Simulation summary

When Ti2CH2 (space group P-3m1) is calculated with r²SCAN+rVV10, the unit cell volume (Z = 1) is 41.30 Å³.